Computed values

When PtAg in R-3m (in the PtPd lattice) is calculated with HSE06, the lowest optical phonon at the zone centre (negative if imaginary) is 94.96 cm⁻¹.
When Sc2Co3Ir in R-3m is calculated with SevenNet-l3i5 (machine-learned potential), the lowest optical phonon at the zone centre (negative if imaginary) is 71.97 cm⁻¹.
We ran SevenNet-0 (machine-learned potential) on Ta6CuSn in Pm-3 and found that its lowest optical phonon at the zone centre (negative if imaginary) is 86.91 cm⁻¹.
We ran optB88-vdW on Ti2TaSb in P4/mmm and found that its lowest optical phonon at the zone centre (negative if imaginary) is 115.0 cm⁻¹.
When Pb4CdSTe4 in R-3m (P = 6 GPa) is calculated with CHGNet 0.3.0 (machine-learned potential), the lowest optical phonon at the zone centre (negative if imaginary) is 23.59 cm⁻¹.
When K2MgH3F in Immm ((001)-plane biaxial strain: +1%) is calculated with r2SCAN, the lowest optical phonon at the zone centre (negative if imaginary) is 111.0 cm⁻¹, the mean electronic relative permittivity is 2.611 and the long-wavelength refractive index (mean over directions) is 1.616.
We ran SevenNet-0 (machine-learned potential) on Co8Fe4SnSi3 in Pm-3m and found that its lowest optical phonon at the zone centre (negative if imaginary) is 62.12 cm⁻¹.
When SnGe5S2Te4 in Cm (uniaxial strain ∥ [100]: +2%) is calculated with r2SCAN, the lowest optical phonon at the zone centre (negative if imaginary) is 26.63 cm⁻¹.
We ran PET-OMat-S (machine-learned potential) on SrCu2F6 in P-31m (in the SrNi2F6 lattice) and found that its lowest optical phonon at the zone centre (negative if imaginary) is -226.8 cm⁻¹.
We ran PBEsol on Cu2HgSiSeS2Te in Cm (-1.5% uniaxial strain along [100]) and found that its lowest optical phonon at the zone centre (negative if imaginary) is 24.90 cm⁻¹.
We ran PBEsol on NiMoF6 in R-3 and found that its lowest optical phonon at the zone centre (negative if imaginary) is 119.1 cm⁻¹.
We ran MACE-MPA-0 (machine-learned potential) on V2InN in R-3m and found that its lowest optical phonon at the zone centre (negative if imaginary) is 57.71 cm⁻¹.
When Hf4PtZn in Cmmm is calculated with HSE06, the lowest optical phonon at the zone centre (negative if imaginary) is 36.66 cm⁻¹.
When LaFBrI in R3m is calculated with HSE06+D3, the lowest optical phonon at the zone centre (negative if imaginary) is 74.16 cm⁻¹.
When Co5Ni7 in Cmmm is calculated with EAM (force field), the lowest optical phonon at the zone centre (negative if imaginary) is 90.74 cm⁻¹.
We ran PBEsol on YMoPb in P4/nmm and found that its lowest optical phonon at the zone centre (negative if imaginary) is -58.08 cm⁻¹.
We ran r2SCAN on CdCN2 in I-42d (-0.75% biaxial strain in the (100) plane) and found that its lowest optical phonon at the zone centre (negative if imaginary) is 23.84 cm⁻¹.
When Ge5Si in P2_1 is calculated with PET-OMat-S (machine-learned potential), the lowest optical phonon at the zone centre (negative if imaginary) is 57.91 cm⁻¹.
When CuAgZnGeS4 in I-4 (shear strain of +3.38% between the [110] and [001] directions) is calculated with PBEsol, the lowest optical phonon at the zone centre (negative if imaginary) is 57.27 cm⁻¹.
We ran SevenNet-0 (machine-learned potential) on Al4AsO3 in I4/mmm and found that its lowest optical phonon at the zone centre (negative if imaginary) is -322.5 cm⁻¹.
We ran PBEsol on KAlTe2 in I4/mcm and found that its lowest optical phonon at the zone centre (negative if imaginary) is 60.30 cm⁻¹, its mean lattice thermal conductivity at 300 K is 1.960 W/(m K), its lattice thermal conductivity across the c axis at 300 K is 0.972 W/(m K), its lattice thermal conductivity along the c axis at 300 K is 3.937 W/(m K) and its mean lattice thermal conductivity at 300 K with a single isotope of each element is 1.984 W/(m K).
We ran vdW-DF3-opt2 on Li2BaCaBi2 in P-3m1 and found that its lowest optical phonon at the zone centre (negative if imaginary) is 61.68 cm⁻¹.
We ran PBEsol on Al5PBi2Sb2 in R3m ((0001)-plane biaxial strain: -0.8%) and found that its lowest optical phonon at the zone centre (negative if imaginary) is 27.09 cm⁻¹.
When L10 VRh is calculated with HSE06, the lowest optical phonon at the zone centre (negative if imaginary) is 184.5 cm⁻¹.